DFT results

cubic WAg12 (Im-3)
functional: r2SCAN
unit cell volume: 465.8 Å³
number of formula units Z: 2
volume per atom: 17.92 Å³

tetragonal NaGa4 (I4/mmm)
functional: LDA
unit cell volume: 190.4 Å³
number of atoms in the cell: 10
volume per atom: 19.04 Å³

tetragonal Ti3ReCo2 (P4/mmm)
functional: LDA
unit cell volume (6 atoms): 78.36 Å³

TaRu8Rh19 (P3m1)
functional: r2SCAN
unit cell volume: 385.8 Å³
number of atoms in the cell: 28

monoclinic NbMoSi4 (C2/m)
functional: PBEsol
unit cell volume (Z = 2): 166.3 Å³

tetragonal Tl4Ge3Br12 (I4/mmm)
functional: HSEsol
unit cell volume (38 atoms): 1144 Å³
volume per atom: 30.11 Å³

monoclinic BaSr2CaS4 (P2/m)
functional: r2SCAN
unit cell volume (8 atoms): 223.6 Å³
volume per atom: 27.94 Å³

tetragonal Ti2NbGe2 (P4/mbm)
functional: r2SCAN
unit cell volume: 161.6 Å³
number of formula units Z: 2